* HgMg2Te3 (P3m1, #156): r²SCAN+rVV10 net moment 0.00 μB/formula unit
* Lu2PtN2 (I4/mmm): DFT-r2SCAN total magnetic moment 0.00 μB/formula unit
* Si2B2O7 (Pmn21): DFT-r2SCAN net magnetic moment 0.00 μB/formula unit
* Al2CoTi2Si (Cmcm, #63): DFT-r2SCAN total magnetization per formula unit 2.54 μ_B
* tetragonal platinum monosulfide: r²SCANh total magnetic moment 0.00 μB per formula unit
* InTcTi2 (P4/mmm, #123): DFT-r2SCAN total magnetic moment 0.00 μB per formula unit
* K3CuMg2Cl9 (C2/m): DFT-r2SCAN magnetic moment per formula unit 0.00 μB
* ScMgLiTeO6 (R3, #146): DFT-r2SCAN total spin moment per formula unit 0.00 μB
* TiTaFePt (F-43m): DFT-HSE06 (remark: doubtful; another spin order may be lower) net magnetic moment 1.13 μB per formula unit
* Pt6NiCoMn8 (Ama2, #40): DFT-r2SCAN (remark: the magnetic order is undecided) magnetic moment 0.28 μB per formula unit
* terbium tantalate (TbTaO4) (C2/c, #15): HISS (remark: other calculations of this phase find no net moment) magnetic moment 6.0 μB/formula unit
* Aurivillius-phase strontium bismuth titanate (Cmc21, #36): r²SCAN+rVV10 magnetic moment 0.00 μB per formula unit
* W2Se3S (Pnma, #62): DFT-r2SCAN net moment 0.00 μB/formula unit
* GaMg11Se8S4 (P1, #1): HSEsol net magnetic moment 0.00 μB per formula unit
* ZnBe2Sr3Si3 (Cmcm, #63): DFT-r2SCAN magnetic moment per formula unit 0.00 μB
* Cu2CoSnS4 (Fmm2): mBJ net magnetic moment 0.00 μB per formula unit